DFT results

PBEsol predicts that CdZn₅Te₆ [Cm] has a volume of the conventional unit cell (24 atoms) of 694.4 Å³.
SevenNet-0 (machine-learned potential) predicts that CaAs₂ [Pnma] has a unit cell volume of 282.2 Å³ and a number of atoms in the cell of 12.